With PET-OMAD-S (machine-learned potential), we obtain for SrMgZn (space group P4/nmm) a conventional cell volume (6 atoms) of 163.2 Å³.

With PBEsol, we obtain for Ir₂₁Al₂Cd (space group Immm) a cell volume V of 680.3 Å³, a number of formula units Z of 2 and a volume per atom of 14.17 Å³.

With PBEsol, we obtain for Sr₂AgSn (space group P2₁/m) a cell volume V (8 atoms) of 257.8 Å³.

With PBEsol, we obtain for CoFe₈Pt₃ (space group P2/m) a unit cell volume (Z = 1) of 147.6 Å³.

Calculations on PtGe2 (space group Cmce) with r2SCAN yield a volume of the unit cell (Z = 8) of 419.5 Å³.

Calculations on SrSnO3 (space group Cmcm) with HSE06 yield a unit cell volume of 263.7 Å³ and a number of atoms in the cell of 20.

Calculations on CeYbAl₂O₆ (space group Imm2) with r2SCAN+U yield a unit cell volume (20 atoms) of 207.0 Å³.

With MACE-MPA-0 (machine-learned potential), we obtain for TiZrMo₄N₆ (space group P3m1) a unit-cell volume of 124.8 Å³ and a number of formula units Z of 1.